Fe₄Pd₃Ni(010) surface (C2/m), 4.1 Å slab / r2SCAN meta-GGA / DOS near EF (about ±0.2 eV) 0.650 states/eV per atom / spin polarisation near the Fermi level -52.54 % / maximum atom-resolved spin moment 3.317 μB
Cr₃Pd₁₃ (Amm2) / r2SCAN meta-GGA / volume 14.8 Å³ per atom
NaAgMnTe3 (P21/m) / r2SCAN+rVV10 / EFG tensor eigenvalue Vzz for Mn 0.99 ×10²¹ V/m² / asymmetry parameter η of the Mn EFG tensor 0.74 / magnitude of the Mn quadrupole coupling constant 7.93 MHz / highest pure quadrupole resonance frequency of manganese 2.19 MHz
Rb₂KF₆ (Pm) / r2SCAN meta-GGA / effective mass of electrons along the ab-plane normal 2.0 m₀ / electron effective mass along the b axis 33 m₀